First-principles data

PBEsol+U gives AlVO4 (aluminum vanadate) (Cmcm, no. 63) a cell volume (24 atoms) of 261.9 Å³.
r2SCAN+rVV10 gives Y2Rh4AlGa3 (Amm2) a cell volume of 349.5 Å³ and a number of formula units Z of 2.
HSE06 gives Br2Cl2CsFr (P-1, no. 2) a cell volume (Z = 2) of 542.6 Å³ and a volume per atom of 45.22 Å³.
r2SCAN+rVV10 gives ZnAlPO (Pca21) a cell volume V (Z = 4) of 256.5 Å³.
r2SCAN gives Ge2Pd7Te (I4/mmm, no. 139) a unit-cell volume (Z = 2) of 330.8 Å³ and a volume per atom of 16.54 Å³.
r2SCAN+rVV10 predicts that K6OS6Si2 (P2_1/c, no. 14) has a cell volume (30 atoms) of 773.1 Å³.
GFN1-xTB (tight binding) predicts that CoNi3Si8 (Cmmm, no. 65) has a unit-cell volume of 348.8 Å³ and a number of formula units Z of 2.
r2SCAN gives CoSc8Al7F48 (R-3) a unit-cell volume (hexagonal axes) of 2502 Å³ and a number of formula units Z of 3.
r2SCAN predicts that IrPdSi2 (Pmn21) has a unit cell volume of 116.0 Å³, a number of formula units Z of 2 and a volume per atom of 14.51 Å³.
HSE06 predicts that ThSb2O7 (Imma) has a volume of the unit cell (Z = 4) of 542.8 Å³ and a volume per atom of 13.57 Å³.
r2SCAN predicts that B20Nb4Ta11 (Immm, no. 71) has a cell volume V of 724.5 Å³ and a number of formula units Z of 2.
r2SCAN+U+rVV10 gives Cu2VO3(AsO4) (P-1) a unit cell volume (22 atoms) of 277.6 Å³ and a volume per atom of 12.62 Å³.
HSE06+D3 predicts that SbAsSe3 (Pnma) has a unit-cell volume (20 atoms) of 494.6 Å³.
r2SCAN predicts that Ge5Si (P6_3mc, no. 186) has a unit cell volume of 267.5 Å³ and a number of formula units Z of 2.
PBEsol predicts that AlB2-type tantalum diboride (P6/mmm, no. 191) has a unit-cell volume (3 atoms) of 27.15 Å³.
r2SCAN predicts that Ti5WRu6 (Immm) has a cell volume V of 347.3 Å³ and a number of formula units Z of 2.